First-principles data

Calculations on KLi2PSe4 (I-42m) with r2SCAN+rVV10 yield an electron density of states mass of 0.54 m_e, an effective density of conduction states at 300 K of 9.9e+18 per cm³, a distance to the next conduction band of 1.96 eV, a hole mass of 1.6 m_e, a hole density of states mass of 1.6 m_e and an effective density of valence states at 300 K of 4.9e+19 per cm³.
Calculations on Ag2VCl5 (Imm2) with r2SCAN+U+rVV10 yield an electron density of states mass of 13 m_e, an effective density of conduction states at 300 K of 1.1e+21 per cm³, a distance to the next conduction band of its spin of 1.09 eV, a hole mass of 6.0 m_e, a hole density of states mass of 8.3 m_e and an effective density of valence states at 300 K of 6e+20 per cm³.
Calculations on Na2MnPuS4 (P2/m) with r2SCAN yield an electron density of states mass of 20 m_e, an effective density of conduction states at 300 K of 2.3e+21 per cm³, a distance to the next conduction band of its spin of 0.00 eV, a hole mass of 1.4 m_e, a hole density of states mass of 1.6 m_e and an effective density of valence states at 300 K of 5.1e+19 per cm³.
With r2SCAN+U, we obtain for CsK2VF6 (P21/c) an electron density of states mass of 26 m_e, an effective density of conduction states at 300 K of 3.3e+21 per cm³, a distance to the next conduction band of its spin of 0.00 eV, a distance to the conduction bottom of the other spin of 1.24 eV, a hole density of states mass of 22 m_e and an effective density of valence states at 300 K of 2.6e+21 per cm³.
With r2SCAN+rVV10, we obtain for monoclinic CsThS<sub>2</sub>F (#11) an electron density of states mass of 2.5 m_e, an effective density of conduction states at 300 K of 1e+20 per cm³, a distance to the next conduction band of 0.21 eV, a hole mass of 3.4 m_e, a hole density of states mass of 7.3 m_e and an effective density of valence states at 300 K of 5e+20 per cm³.
Calculations on tetragonal Cs<sub>2</sub>HgGeTe<sub>4</sub> (#121) with r2SCAN+rVV10 yield an electron density of states mass of 0.35 m_e, an effective density of conduction states at 300 K of 5.3e+18 per cm³, a distance to the next conduction band of 1.78 eV, a hole mass of 0.88 m_e, a hole density of states mass of 1.5 m_e and an effective density of valence states at 300 K of 4.4e+19 per cm³.
Calculations on monoclinic Cs<sub>4</sub>Tc<sub>6</sub>Se<sub>13</sub> (#15) with r2SCAN+rVV10 yield an electron density of states mass of 12 m_e, an effective density of conduction states at 300 K of 1.1e+21 per cm³, a distance to the next conduction band of 0.00 eV, a hole mass of 2.4 m_e, a hole density of states mass of 2.5 m_e and an effective density of valence states at 300 K of 9.6e+19 per cm³.
Calculations on triclinic C<sub>10</sub>H<sub>40</sub>Mn<sub>2</sub>N<sub>10</sub>S<sub>6</sub>Sn<sub>2</sub> (#2) with r2SCAN+rVV10 yield an electron density of states mass of 6.7 m_e, an effective density of conduction states at 300 K of 4.3e+20 per cm³, a distance to the next conduction band of its spin of 0.04 eV, a hole density of states mass of 22 m_e, an effective density of valence states at 300 K of 2.6e+21 per cm³ and a distance to the next valence band of its spin of 0.00 eV.
With r2SCAN+rVV10, we obtain for trigonal LiHgNpCl<sub>6</sub> (#149) an electron density of states mass of 1.3 m_e, an effective density of conduction states at 300 K of 3.6e+19 per cm³, a distance to the next conduction band of its spin of 0.04 eV, a hole mass of 11 m_e, a hole density of states mass of 8.4 m_e and an effective density of valence states at 300 K of 6.1e+20 per cm³.
Calculations on triclinic C<sub>12</sub>H<sub>10</sub>Br<sub>2</sub>N<sub>2</sub>Zn (#2) with r2SCAN+rVV10 yield an electron density of states mass of 3.0 m_e, an effective density of conduction states at 300 K of 1.3e+20 per cm³, a distance to the next conduction band of 0.00 eV, a hole mass of 8.1 m_e, a hole density of states mass of 6.9 m_e and an effective density of valence states at 300 K of 4.5e+20 per cm³.
With r2SCAN+rVV10, we obtain for monoclinic C<sub>3</sub>H<sub>9</sub>ClOPdS (#14) an electron density of states mass of 9.3 m_e, an effective density of conduction states at 300 K of 7.2e+20 per cm³, a distance to the next conduction band of 0.00 eV, a hole mass of 8.6 m_e, a hole density of states mass of 8.1 m_e and an effective density of valence states at 300 K of 5.8e+20 per cm³.
Calculations on orthorhombic NiCo<sub>2</sub>O<sub>4</sub> (nickel cobaltite) (#74) with r2SCAN+U yield an electron density of states mass of 3.9 m_e, an effective density of conduction states at 300 K of 1.9e+20 per cm³, a distance to the next conduction band of its spin of 0.01 eV, a hole mass of 6.1 m_e, a hole density of states mass of 8.6 m_e and an effective density of valence states at 300 K of 6.4e+20 per cm³.